Simulation summary

formula	space group	functional	result
cubic Sr2OsH6	Fm-3m, #225	DFT (r2SCAN)	electron polaron coupling constant α 2.82; Eb (electron polaron) 94 meV; polaron mass for electrons 1.4 mₑ; hole–LO-phonon Fröhlich coupling αh 10.0; average ħω_LO 32 meV
Cs2LiVS4	Fddd	r²SCAN+rVV10 and r²SCAN	electron polaron coupling constant α 4.14; Eb (electron polaron) 85 meV; polaron mass for electrons 4.3 mₑ; hole–LO-phonon Fröhlich coupling αh 5.24; hole polaron binding energy 109 meV; average ħω_LO 20 meV
tetragonal YPS4 (yttrium thiophosphate)	I41/acd, #142	DFT (r2SCAN)	electron polaron coupling constant α 2.79; Eb (electron polaron) 88 meV; hole–LO-phonon Fröhlich coupling αh 2.12; hole polaron binding energy 66 meV; hole polaron effective mass 1.7 mₑ; average ħω_LO 30 meV
Rb2PbCl6	Fm-3m	r²SCAN+rVV10 and r²SCAN	electron polaron coupling constant α 3.03; Eb (electron polaron) 53 meV; polaron mass for electrons 0.74 mₑ; hole–LO-phonon Fröhlich coupling αh 6.92; average ħω_LO 17 meV
monoclinic Tl2HfSe3	P21/m, #11	r²SCAN+rVV10 and r²SCAN	electron polaron coupling constant α 1.65; Eb (electron polaron) 31 meV; polaron mass for electrons 0.90 mₑ; hole–LO-phonon Fröhlich coupling αh 1.17; hole polaron binding energy 23 meV; hole polaron effective mass 0.41 mₑ
tetragonal AgGaSe2 (silver gallium selenide)	P-4m2, #115	r²SCAN+rVV10 and r²SCAN	electron polaron coupling constant α 0.181; Eb (electron polaron) 4.8 meV; polaron mass for electrons 0.073 mₑ; hole–LO-phonon Fröhlich coupling αh 0.498; hole polaron binding energy 13 meV; hole polaron effective mass 0.71 mₑ
Sc2O2(SeO3)	P21/c	DFT (r2SCAN)	electron polaron coupling constant α 3.71; Eb (electron polaron) 299 meV; polaron mass for electrons 6.0 mₑ; hole–LO-phonon Fröhlich coupling αh 5.71; average ħω_LO 76 meV
monoclinic C8H4O4Sn	C2, #5	r²SCAN+rVV10 and r²SCAN	electron polaron coupling constant α 4.30; Eb (electron polaron) 148 meV; hole–LO-phonon Fröhlich coupling αh 7.93; average ħω_LO 32 meV